First-principles data

| formula | space group | method | result |
|---|---|---|---|
| Ag7Ge | Fm-3m | DFT-r2SCAN | unit cell volume 554.3 Å³; number of atoms in the cell 32 |
| ZnMgSeS | P1 | r²SCAN+rVV10 | unit cell volume 175.8 Å³; number of formula units Z 2; volume per atom 21.98 Å³ |
| GaIn3As3Sb | R3m | DFT-r2SCAN | unit cell volume (hexagonal axes) 686.1 Å³; number of formula units Z 3 |
| orthorhombic MgGeN2 | Pna2_1 | r²SCAN+rVV10 | unit cell volume (16 atoms) 186.7 Å³ |
| PbZnRh | Pnma | DFT-r2SCAN | unit cell volume (12 atoms) 214.2 Å³ |
| BaRh2Si | R-3m | SCAN+rVV10 | unit cell volume (hexagonal axes) 250.7 Å³; number of atoms in the cell 12; volume per atom 20.89 Å³ |
| NbBa2O4 | I4/mmm | DFT-r2SCAN | unit cell volume 225.3 Å³; number of atoms in the cell 14 |
| GeSSe | P3m1 | optB88-vdW | unit cell volume (3 atoms) 66.37 Å³ |
| SiGe | P-3m1 | MACE-MPA-0 (machine-learned potential) | unit cell volume 261.2 Å³; number of formula units Z 6; volume per atom 21.77 Å³ |
| Pb2InLa6 | P-62m | DFT-r2SCAN | unit cell volume (9 atoms) 310.9 Å³ |
| PaScK2Te4 | P2/m | r²SCAN+rVV10 | unit cell volume (8 atoms) 270.2 Å³ |
| BiCsSeTe | Pmm2 | SevenNet-l3i5 (machine-learned potential) | unit cell volume 213.0 Å³; number of formula units Z 1 |
| NiTaHf2Si4 | Pmm2 | DFT-PBEsol | unit cell volume 122.2 Å³; number of formula units Z 1 |
| HgGeSb2 | I-42d | r²SCAN+rVV10 | unit cell volume (Z = 4) 496.0 Å³ |
| HfPtSiP | P4/nmm | DFT-PBEsol | unit cell volume (Z = 2) 125.2 Å³ |
| In2Ga3As4Sb | R3m | DFT (LDA) | unit cell volume (hexagonal axes, 30 atoms) 765.3 Å³ |
| AgZnCu7Ca3 | R-3m | DFT-r2SCAN | unit cell volume (hexagonal axes, 72 atoms) 1196 Å³; volume per atom 16.61 Å³ |
| IrCr2 | Cmcm | HISS | unit cell volume (12 atoms) 146.8 Å³ |
| SnRu2Si | P-6m2 | PET-OMat-S (machine-learned potential) | unit cell volume 214.6 Å³; number of atoms in the cell 12 |
| VLiNa2S2Se2 | P2 | r²SCAN+D3(BJ)-ATM | unit cell volume (8 atoms) 278.9 Å³ |
| RuCa3LiO6 | R-3c | DFT-r2SCAN | unit cell volume (hexagonal axes, Z = 6) 786.7 Å³ |
| VTaO5 | P2/m | PET-OMAD-S (machine-learned potential) | unit cell volume 222.4 Å³; number of atoms in the cell 14 |
| LaFCl2 | R3m | HSE06+D3(BJ) | unit cell volume (hexagonal axes) 275.7 Å³; number of atoms in the cell 12; volume per atom 22.97 Å³ |
| Rb3K4NaBr8 | R-3m | r²SCAN+rVV10 | unit cell volume (hexagonal axes) 1722 Å³; number of formula units Z 3; volume per atom 35.88 Å³ |